First-principles data

r2SCAN meta-GGA predicts that Bi2SnF8 [C2/m] (remark: elastically unstable) has an elastic constant (C11) of 153 GPa, an elastic constant (C12) of 50.9 GPa, an elastic constant (C13) of 36.5 GPa, an elastic constant (C22) of 145 GPa, an elastic constant (C23) of 55.0 GPa and an elastic constant (C33) of 121 GPa. r2SCAN meta-GGA gives GaRh<sub>2</sub>Y<sub>2</sub> [Immm] an elastic constant (C11) of 179 GPa, an elastic constant (C12) of 97.9 GPa, an elastic constant (C13) of 95.9 GPa, an elastic constant (C22) of 196 GPa, an elastic constant (C23) of 52.0 GPa and an elastic constant (C33) of 169 GPa. r2SCAN+U predicts that Co<sub>3</sub>Ca<sub>5</sub>Si<sub>4</sub>O<sub>16</sub> [P-1] has an elastic constant (C44) of 46.9 GPa, an elastic constant (C55) of 59.0 GPa, an elastic constant (C66) of 56.8 GPa, an elastic constant (C14) of -1.8 GPa, an elastic constant (C15) of 1.2 GPa and an elastic constant (C16) of -2.3 GPa. r2SCAN+rVV10 predicts that C<sub>12</sub>H<sub>33</sub>F<sub>12</sub>N<sub>6</sub>NaO<sub>12</sub>Si<sub>2</sub> [P-1] has an elastic constant (C44) of 12.4 GPa, an elastic constant (C55) of 10.9 GPa, an elastic constant (C66) of 13.8 GPa, an elastic constant (C14) of -1.1 GPa, an elastic constant (C15) of -2.3 GPa and an elastic constant (C16) of 9.3 GPa. r2SCAN meta-GGA predicts that Al<sub>3</sub>ScY<sub>2</sub> [P4/mmm] has an elastic constant (C11) of 88.7 GPa, an elastic constant (C12) of 61.1 GPa, an elastic constant (C13) of 56.9 GPa, an elastic constant (C33) of 98.4 GPa, an elastic constant (C44) of 76.3 GPa and an elastic constant (C66) of 76.6 GPa. r2SCAN+U+rVV10 predicts that CoTl<sub>2</sub>Br<sub>4</sub> [P2<sub>1</sub>/m] has an elastic constant (C44) of 6.2 GPa, an elastic constant (C55) of 9.1 GPa, an elastic constant (C66) of 1.4 GPa, an elastic constant (C15) of -5.9 GPa, an elastic constant (C25) of 0.7 GPa and an elastic constant (C35) of 4.8 GPa. r2SCAN+rVV10 predicts that C12H12N2O3 [P-1] has an elastic constant (C11) of 42.1 GPa, an elastic constant (C12) of 11.2 GPa, an elastic constant (C13) of 15.5 GPa, an elastic constant (C22) of 16.2 GPa, an elastic constant (C23) of 7.9 GPa and an elastic constant (C33) of 38.2 GPa. r2SCAN meta-GGA gives SnLaF<sub>7</sub> [P2<sub>1</sub>/c] an elastic constant (C46) of -19.9 GPa. r2SCAN meta-GGA gives ZnCuP<sub>2</sub>O<sub>7</sub> [P-1] an elastic constant (C24) of -17.4 GPa, an elastic constant (C25) of 30.4 GPa, an elastic constant (C26) of 2.3 GPa, an elastic constant (C34) of -10.8 GPa, an elastic constant (C35) of 26.7 GPa and an elastic constant (C36) of -5.9 GPa. r2SCAN+rVV10 gives SnIn<sub>4</sub>S<sub>7</sub> [Pc] an elastic constant (C11) of 61.3 GPa, an elastic constant (C12) of 17.8 GPa, an elastic constant (C13) of 13.0 GPa, an elastic constant (C22) of 43.7 GPa, an elastic constant (C23) of 12.3 GPa and an elastic constant (C33) of 49.1 GPa. r2SCAN meta-GGA predicts that LuAlSi [Cmcm] has an elastic constant (C11) of 204 GPa, an elastic constant (C12) of 67.7 GPa, an elastic constant (C13) of 41.8 GPa, an elastic constant (C22) of 175 GPa, an elastic constant (C23) of 39.0 GPa and an elastic constant (C33) of 221 GPa. r2SCAN meta-GGA predicts that AgPd<sub>4</sub>Fe [Pmmm] has an elastic constant (C11) of 215 GPa, an elastic constant (C12) of 158 GPa, an elastic constant (C13) of 109 GPa, an elastic constant (C22) of 195 GPa, an elastic constant (C23) of 156 GPa and an elastic constant (C33) of 226 GPa. r2SCAN meta-GGA predicts that Y2Ga3Sn3 [Pmmm] has an elastic constant (C44) of 24.8 GPa, an elastic constant (C55) of 31.7 GPa and an elastic constant (C66) of 41.7 GPa. r2SCAN meta-GGA predicts that W2Mo9 [C2/m] has an elastic constant (C44) of 113 GPa, an elastic constant (C55) of 133 GPa, an elastic constant (C66) of 114 GPa, an elastic constant (C15) of -24.6 GPa, an elastic constant (C25) of -0.9 GPa and an elastic constant (C35) of 26.1 GPa. r2SCAN meta-GGA predicts that RhLaN [P4<sub>2</sub>/mmc] has an elastic constant (C11) of 311 GPa, an elastic constant (C12) of 113 GPa, an elastic constant (C13) of 74.9 GPa, an elastic constant (C33) of 183 GPa, an elastic constant (C44) of 33.1 GPa and an elastic constant (C66) of 22.1 GPa. r2SCAN meta-GGA predicts that Lu2Ni3B6 [Cmmm] has an elastic constant (C44) of 154 GPa, an elastic constant (C55) of 170 GPa and an elastic constant (C66) of 146 GPa.